When Ni2ZnB (C2/m) is calculated with r²SCAN, the states at the Fermi level is 0.34 per eV per atom.
We ran r²SCAN on LaMg2Ga4 (Immm) and found that its states at the Fermi level is 0.39 per eV per atom.
When Au8InGa2 (C2/m) is calculated with r²SCAN, the states at the Fermi level is 0.23 per eV per atom.
We ran r²SCAN on Pd15CuIn4 (P4/mmm) and found that its states at the Fermi level is 0.67 per eV per atom.
We ran r²SCAN on CrNiB (C2/m) and found that its states at the Fermi level is 0.43 per eV per atom.
When La6RhZn5 (Immm) is calculated with r²SCAN, the states at the Fermi level is 0.69 per eV per atom.
We ran r²SCAN on RuTaO4 (I4_1md) and found that its states at the Fermi level is 0.083 per eV per atom.
When LaCu4P2 (R-3m) is calculated with r²SCAN, the states at the Fermi level is 0.17 per eV per atom.
We ran r²SCAN on La5Ni2Ge (I4/mcm) and found that its states at the Fermi level is 0.72 per eV per atom.
We ran r²SCAN on Y2Ag4Al3 (Fmmm) and found that its states at the Fermi level is 0.33 per eV per atom.
When PdZn2Al (P4/mmm) is calculated with r²SCAN, the states at the Fermi level is 0.21 per eV per atom.
When CoThI (P-3m1) is calculated with r2SCAN+rVV10, the states at the Fermi level is 0.24 per eV per atom.
When Ti4V2In5 (P2/m) is calculated with r²SCAN, the states at the Fermi level is 0.35 per eV per atom.
We ran r²SCAN on HfPt9Ga2 (P4/mmm) and found that its states at the Fermi level is 0.58 per eV per atom.
When ordered Hf0.5Zr0.5Rh (Amm2) is calculated with r²SCAN, the states at the Fermi level is 0.62 per eV per atom.
We ran r²SCAN on Au2ZnGa8 (C2/m) and found that its states at the Fermi level is 0.29 per eV per atom.